Computed values

At the r²SCAN level, SrMnZrN3 (space group P21/m, No. 11) shows a distance to the next valence band of its spin of 0.35 eV. According to LAK, CeN (space group Fm-3m, No. 225) (-1% biaxial strain parallel to (111)) has a density of states within about 0.2 eV of the Fermi level of 1.186 states/eV per atom, a mean Fermi velocity of 2.197 10⁵ m/s, an energy relative to the unstrained cell of 2.968 meV/atom and a mean in-plane stress, positive in tension of -2.797 GPa. According to r²SCAN, Nd2O2Te (space group I4/mmm, No. 139) (calculated at 600 K) has a lattice thermal conductivity (a) of 4.2 W/(m K), a lattice thermal conductivity (b) of 4.2 W/(m K) and a lattice thermal conductivity (c) of 1.5 W/(m K). At the r²SCAN level, Rb3Pb2PaO6 (space group P-3m1, No. 164) shows an electron mass (in the ab plane) of 1.3 m_e and an electron mass (along c) of 7.5 m_e. At the r²SCAN level, Ni6Zn5Ga (space group P2/m, No. 10) shows a width of hyperbolic range of 0.00 eV and a mean interband ε2 from 800 to 2500 nm of 19. At the r2SCAN with HSE06 band edges level, a Ga-site vacancy (V_{Ga}) in tetragonal AgGaS2 (remark: further charges may be stable) shows a relaxation energy (hole capture at charge -2) of 0.14 eV and an emission width at 300 K (hole capture at charge -2) of 0.20 eV. At the r²SCAN level, LaMg6Ag4 (space group P-6m2, No. 187) shows a bulk modulus of 56 GPa. At the r²SCAN level, ScPd5As (space group P4/mmm, No. 123) shows a density of states within about 0.2 eV of the Fermi level of 0.232 states/eV per atom, a shear modulus (Hill average) of 60.72 GPa, a Young's modulus (Hill average) of 161.6 GPa, an elastic constant C11 of 223.4 GPa, an elastic constant C12 of 135.0 GPa and an elastic constant C13 of 120.5 GPa. According to r²SCAN, MgZrPtAu (space group F-43m, No. 216) has a calculated band gap of 0.0 eV. According to r²SCAN, SrMgFe2 (space group I4/mmm, No. 139) has a calculated band gap of 0.0 eV. According to HSE06, La2Au2SnGe (space group P3m1, No. 156) has a calculated band gap of 0.0 eV. At the r²SCAN level, TaNi6Ga (space group P4/mmm, No. 123) shows a formation energy of -0.3 eV per atom. According to PBEsol, In7P2As3Sb2 (space group R3m, No. 160) (uniaxial strain ∥ [1-100]: -2.25%, transverse dimensions constant) has a lowest optical phonon at the zone centre (negative if imaginary) of 21.21 cm⁻¹. According to r²SCAN, Ti2TaPd (space group P4/mmm, No. 123) has a width of hyperbolic range of 0.00 eV and a mean interband ε2 from 800 to 2500 nm of 45. At the r²SCAN level, CrNiSi2 (space group Pbam, No. 55) shows a density of 5.70 g/cm³, an energy above competing phases of 96 meV/atom, a cohesive energy of 4.65 eV/atom and a states at Fermi level of 0.44 per eV per atom. At the r²SCAN level, ordered CdS0.4Se0.6 (space group R3m, No. 160) (+0.5% biaxial strain parallel to (0001)) shows a lowest optical phonon at the zone centre (negative if imaginary) of 25.21 cm⁻¹.